DFT results

Crystal; Space group; Theory; Result
MoPtS4; No. 187; PBE+D3(BJ); conventional cell volume (6 atoms) 107.7 Å³
MgCuAs; No. 156; PBEsol; "conventional cell volume 104.4 Å³; number of atoms in the cell 6; volume per atom 17.39 Å³"
Be2AsBr; No. 33; r²SCAN+rVV10; conventional cell volume (Z = 4) 296.6 Å³
MoCuAl; P4/nmm; r2SCAN; conventional cell volume (6 atoms) 84.15 Å³
Ti12HfIn3; Imm2; PET-OMat-S (machine-learned potential); "conventional cell volume 587.8 Å³; number of formula units Z 2"
Rb2Li3AlO4; No. 72; r2SCAN; "conventional cell volume 528.4 Å³; number of formula units Z 4"
Ni2MnFe; No. 123; PET-OMat-S (machine-learned potential); "conventional cell volume 46.58 Å³; number of atoms in the cell 4"
Li6PO5Br; No. 216; r2SCAN; "conventional cell volume (Z = 4) 563.1 Å³; volume per atom 10.83 Å³"
Tl3NbP2Cl2; No. 42; r²SCAN+rVV10; "conventional cell volume (32 atoms) 932.6 Å³; volume per atom 29.14 Å³"
Cu3Al2IrO6; C2/m; r²SCAN+U; "conventional cell volume (24 atoms) 253.7 Å³; volume per atom 10.57 Å³"
VMn3P4; No. 6; r2SCAN; "conventional cell volume 106.6 Å³; number of formula units Z 1; volume per atom 13.32 Å³"
ordered Cd0.25Hg0.75S0.5Te0.25Se0.25; No. 38; Stillinger-Weber (force field); conventional cell volume (16 atoms) 445.0 Å³
MoW2Pt12; I4/m; PET-MAD-S 1.6 (machine-learned potential); "conventional cell volume (30 atoms) 457.1 Å³; volume per atom 15.24 Å³"
ScGaO3; R3c; PBE; conventional cell volume (hexagonal axes, Z = 6) 330.6 Å³
Mg2CdZnO4; No. 5; PBEsol; "conventional cell volume 499.9 Å³; number of formula units Z 6; volume per atom 10.42 Å³"
Sr3Hg2Mg2P4; No. 164; r²SCAN+SOC; conventional cell volume (11 atoms) 270.4 Å³
B1 ZrC; -; PBE; "conventional cell volume (Z = 4) 104.5 Å³; volume per atom 13.07 Å³"
Ca2Sb; No. 139; r²SCAN+rVV10; "conventional cell volume 374.3 Å³; number of formula units Z 4; volume per atom 31.19 Å³"
α-ThSi2-type LaSi2; I41/amd; LDA; "conventional cell volume (Z = 4) 247.2 Å³; volume per atom 20.60 Å³"
MnPd4Pt2; No. 1; r2SCAN; conventional cell volume (14 atoms) 210.3 Å³
TiW2NbO8; No. 47; PBEsol; "conventional cell volume 132.4 Å³; number of atoms in the cell 12"
GaMo3Te3; No. 176; r2SCAN; conventional cell volume (14 atoms) 348.0 Å³
Zn12W11SeO48; No. 5; r²SCANh; "conventional cell volume 1557 Å³; number of atoms in the cell 144"
Rb2NiF6; No. 225; PBE; conventional cell volume (36 atoms) 649.1 Å³
Cu2CdGeS4; No. 1; PBEsol; conventional cell volume (Z = 2) 310.6 Å³
HfTaAu; No. 129; PET-OMAD-S (machine-learned potential); "conventional cell volume 110.4 Å³; number of atoms in the cell 6; volume per atom 18.41 Å³"
MgZr2Si; No. 123; PET-MAD-S 1.6 (machine-learned potential); "conventional cell volume 76.25 Å³; number of formula units Z 1; volume per atom 19.06 Å³"
CaMg3As2N6; No. 1; PET-OMat-S (machine-learned potential); conventional cell volume (12 atoms) 157.7 Å³
MgAgZn2Te4; No. 40; r²SCAN+SOC; conventional cell volume (32 atoms) 976.7 Å³
GeSi3; No. 160; PBE; "conventional cell volume (hexagonal axes) 253.8 Å³; number of formula units Z 3; volume per atom 21.15 Å³"
CaPr2In3; No. 123; r2SCAN; conventional cell volume (Z = 1) 174.8 Å³
ZnMnWBr7; C2221; r²SCAN+U+rVV10; conventional cell volume (Z = 4) 1160 Å³